{"formula": "GaCrO3", "sg": "R3c", "xc": "PBE", "total spin moment [μB/formula unit]": 3.0}
{"formula": "PuCo2", "sg": "Fd-3m", "xc": "optB86b-vdW", "remark": "doubtful: the run may have ended in a false, metastable or unconverged electronic or spin state", "total spin moment [μB/formula unit]": 0.00}
{"formula": "Ti₂Au₃", "sg": "P4/nmm", "xc": "LDA (VWN)", "total spin moment [μB/formula unit]": 0.00}
{"formula": "RhCdSn", "sg": "Fddd", "xc": "r²SCAN", "total spin moment [μB/formula unit]": 0.00}